At the MACE-MPA-0 (machine-learned potential) level, Cd3S2Te [I-4m2] shows a conventional cell volume of 353.0 Å³, a number of formula units Z of 2 and a volume per atom of 29.42 Å³. At the r²SCAN+D3(BJ)-ATM level, NbMoRuC [P-6m2] shows a conventional cell volume (Z = 2) of 105.8 Å³. At the r²SCAN+rVV10 level, CuSbAs2 [I-42d] shows a conventional cell volume of 381.8 Å³, a number of formula units Z of 4 and a volume per atom of 23.86 Å³. At the GGA-PBEsol level, HZO [I4_1/a] shows a conventional cell volume (24 atoms) of 263.9 Å³.